DFT results

Within r2SCAN+rVV10, CsAmS4 (cesium americium sulfide) (P4/nbm) is found to have an Am-site μ_spin magnitude (incl. SOC) of 5.74 μB and a net μ_spin (SOC) of 5.84 μB per formula unit. LiPu4F10 (lithium plutonium fluoride) (P-1) was studied in r2SCAN, where its Pu-site μ_spin magnitude (incl. SOC) equals 4.72 μB and its net μ_spin (SOC) equals 22.45 μB per formula unit.